r²SCAN+rVV10 run on amorphous (TiO2)0.91(SiO2)0.09 (remark: a learned potential made the glass) finished: vibrational contribution to the entropy at 300 K = 1.98 k_B per atom, vibrational zero-point energy = 77.7 meV/atom
r²SCAN+rVV10 run on Ba2In3Bi2 (C2/m) finished: ΔE_hull = 78 meV/atom, cohesive energy = 3.13 eV atom⁻¹, D(E_F) = 0.36 per eV per atom, bare electronic specific heat coefficient γ = 5.95 mJ/(mol K²), ρ = 7.03 g/cm^3, DFT+SOC formation energy = -0.634 eV atom⁻¹
r²SCAN+rVV10 run on K2Po5 (C2/m, #12) finished: ΔE_hull = 15 meV/atom, cohesive energy = 2.54 eV atom⁻¹, D(E_F) = 0.10 per eV per atom, bare electronic specific heat coefficient γ = 1.61 mJ/(mol K²), ρ = 6.67 g/cm^3, DFT+SOC formation energy = -0.473 eV atom⁻¹
r²SCAN+rVV10 run on RbK2MoS4 (C2) finished: ΔE_hull = 36 meV/atom, cohesive energy = 3.78 eV atom⁻¹, D(E_F) = 0.51 per eV per atom, bare electronic specific heat coefficient γ = 9.68 mJ/(mol K²), ρ = 2.79 g/cm^3
r2SCAN run on ZnTaO3F (P-1) finished: phonon contribution to the entropy (T = 50 K) = 12.6 J/(mol K), phonon contribution to the entropy (T = 100 K) = 39.0 J/(mol K), phonon contribution to the entropy (T = 200 K) = 91.8 J/(mol K), phonon contribution to the entropy (T = 298 K) = 134.4 J/(mol K), phonon contribution to the entropy (T = 600 K) = 224.4 J/(mol K), phonon contribution to the entropy (T = 1000 K) = 297.6 J/(mol K)
r2SCAN run on In(SeO3)(OH) (P-1) finished: phonon contribution to the entropy (T = 50 K) = 14.0 J/(mol K), phonon contribution to the entropy (T = 100 K) = 42.7 J/(mol K), phonon contribution to the entropy (T = 200 K) = 97.3 J/(mol K), phonon contribution to the entropy (T = 298 K) = 142.1 J/(mol K), phonon contribution to the entropy (T = 600 K) = 238.7 J/(mol K), phonon contribution to the entropy (T = 1000 K) = 319.2 J/(mol K)
PBEsol run on Ca2SnPtO6 (C2/m, #12) finished: mean electronic dielectric constant ε_∞ = 5.340, coefficient of linear expansion at 300 K averaged over the three principal axes = 8.369 ppm/K, average Grüneisen parameter at 300 K = 1.377, constant-pressure heat capacity at 300 K = 196.1 J/(mol K), third-law entropy at 298.15 K = 188.7 J/(mol K), n_∞ (orientational average) = 2.311
r2SCAN run on Na3NiH5 (Cmcm, #63) finished: heat capacity at constant volume (50 K) = 31.5 J/(mol K), heat capacity at constant volume (100 K) = 77.4 J/(mol K), heat capacity at constant volume (200 K) = 118.8 J/(mol K), heat capacity at constant volume (298 K) = 142.2 J/(mol K), heat capacity at constant volume (600 K) = 180.9 J/(mol K), heat capacity at constant volume (1000 K) = 203.4 J/(mol K)
PET-OMAD-S (machine-learned potential) run on RuIr3 (Pmmm, #47) finished: minimum optical phonon frequency ω_min at the Γ point (imaginary modes negative) = 135.2 cm^-1, coefficient of linear expansion at 300 K averaged over the three principal axes = 6.449 ppm/K, average Grüneisen parameter at 300 K = 2.532, constant-pressure heat capacity at 300 K = 96.36 J/(mol K), third-law entropy at 298.15 K = 131.48 J/(mol K)
r2SCAN run on La4Mg3In (R-3m, #166) finished: ΔE_hull = 12 meV/atom, cohesive energy = 3.17 eV atom⁻¹, D(E_F) = 1.14 per eV per atom, bare electronic specific heat coefficient γ = 21.52 mJ/(mol K²), ρ = 4.94 g/cm^3
r2SCAN run on TiTa2Sn (Cmcm, #63) finished: ΔE_hull = 62 meV/atom, cohesive energy = 6.12 eV atom⁻¹, D(E_F) = 0.92 per eV per atom, bare electronic specific heat coefficient γ = 8.64 mJ/(mol K²), ρ = 11.42 g/cm^3, DFT+SOC formation energy = -0.156 eV atom⁻¹
r²SCAN+rVV10 run on amorphous Ge15As10Te46Se29 (remark: a learned potential made the glass) finished: vibrational contribution to the entropy at 300 K = 5.46 k_B per atom, vibrational zero-point energy = 22.7 meV/atom